compound; space group; case; theory; remark; ZPL for capture of a valence-band hole (initial charge state -2) [eV]; E_rel (h⁺ capture at q = -2) [eV]; average phonon energy for hole capture in charge state -2 [meV]; classical energy barrier for hole capture by multiphonon emission at charge -2 [eV]
CuInZrSe3; No. 63; Se interstitial; r2SCAN with HSE06 band edges; further charges may be stable; 0.60; 0.42; 12; 0.02